DFT results

SrPd3Ga9 (space group C2/m) / DFT-r2SCAN / states at the Fermi level per eV per atom of its element (Sr 4d) 0.26 / states at the Fermi level per eV per atom of its element (Pd 4d) 0.19 / states at the Fermi level per eV per atom of its element (Ga 4s) 0.095 / states at the Fermi level per eV per atom of its element (Ga 4p) 0.19
Ca2UHfN4 (space group P2/m, monoclinic) / DFT-r2SCAN / states at the Fermi level per eV per atom of its element (Ca 3d) 0.24 / states at the Fermi level per eV per atom of its element (U 6d) 0.27 / states at the Fermi level per eV per atom of its element (U 5f) 0.85 / states at the Fermi level per eV per atom of its element (Hf 5d) 0.34 / states at the Fermi level per eV per atom of its element (N 2p) 0.031
CrMnSi2 (space group P21, monoclinic) / DFT-r2SCAN / states at the Fermi level per eV per atom of its element (Cr 3d) 0.33 / states at the Fermi level per eV per atom of its element (Mn 3d) 0.36 / states at the Fermi level per eV per atom of its element (Si 3p) 0.045
PrFeSi (space group P4/nmm, tetragonal) / DFT-r2SCAN / states at the Fermi level per eV per atom of its element (Pr 5d) 0.92 / states at the Fermi level per eV per atom of its element (Fe 3d) 0.82 / states at the Fermi level per eV per atom of its element (Si 3p) 0.12
La5Mg8Ge8 (space group C2/m, monoclinic) / DFT-r2SCAN / states at the Fermi level per eV per atom of its element (La 5d) 0.69 / states at the Fermi level per eV per atom of its element (La 4f) 0.056 / states at the Fermi level per eV per atom of its element (Ge 4s) 0.010 / states at the Fermi level per eV per atom of its element (Ge 4p) 0.098
Hf3Co2 (space group Immm, orthorhombic) / DFT-r2SCAN / states at the Fermi level per eV per atom of its element (Hf 5d) 0.90 / states at the Fermi level per eV per atom of its element (Co 3d) 0.76
Ca2Pt4Zn3In (space group P-4m2, tetragonal) / DFT-r2SCAN / states at the Fermi level per eV per atom of its element (Ca 3d) 0.25 / states at the Fermi level per eV per atom of its element (Pt 5d) 0.17 / states at the Fermi level per eV per atom of its element (Zn 3d) 0.009 / states at the Fermi level per eV per atom of its element (In 5s) 0.091 / states at the Fermi level per eV per atom of its element (In 5p) 0.53
Y4FeGa6Ge6 (space group Im-3m) / DFT-r2SCAN / states at the Fermi level per eV per atom of its element (Y 4d) 0.34 / states at the Fermi level per eV per atom of its element (Fe 3d) 0.73 / states at the Fermi level per eV per atom of its element (Ga 4s) 0.065 / states at the Fermi level per eV per atom of its element (Ga 4p) 0.16 / states at the Fermi level per eV per atom of its element (Ge 4s) 0.053 / states at the Fermi level per eV per atom of its element (Ge 4p) 0.22
ZrAgAuZn (space group F-43m) / DFT-r2SCAN / states at the Fermi level per eV per atom of its element (Zr 4d) 0.86 / states at the Fermi level per eV per atom of its element (Ag 4d) 0.067 / states at the Fermi level per eV per atom of its element (Au 5d) 0.072 / states at the Fermi level per eV per atom of its element (Zn 3d) 0.006
IrZnSn (space group P4/nmm) / DFT-r2SCAN / states at the Fermi level per eV per atom of its element (Ir 5d) 0.27 / states at the Fermi level per eV per atom of its element (Zn 3d) 0.011 / states at the Fermi level per eV per atom of its element (Sn 5s) 0.035 / states at the Fermi level per eV per atom of its element (Sn 5p) 0.34
Y4AuC2Sb (space group P-6m2, hexagonal) / DFT-r2SCAN / states at the Fermi level per eV per atom of its element (Y 4d) 0.63 / states at the Fermi level per eV per atom of its element (Au 5d) 0.036 / states at the Fermi level per eV per atom of its element (C 2p) 0.072 / states at the Fermi level per eV per atom of its element (Sb 5s) 0.009 / states at the Fermi level per eV per atom of its element (Sb 5p) 0.43
Y2CuGa3 (space group Fmmm) / DFT-r2SCAN / states at the Fermi level per eV per atom of its element (Y 4d) 0.81 / states at the Fermi level per eV per atom of its element (Cu 3d) 0.13 / states at the Fermi level per eV per atom of its element (Ga 4s) 0.011 / states at the Fermi level per eV per atom of its element (Ga 4p) 0.29